Sr12P5N2 (space group C2/m)
functional: r²SCAN+rVV10
elastic constant (C44): 10.3 GPa
elastic constant (C55): 23.9 GPa
elastic constant (C66): 16.6 GPa
elastic constant (C15): -2.3 GPa
elastic constant (C25): 0.1 GPa
elastic constant (C35): 2.3 GPa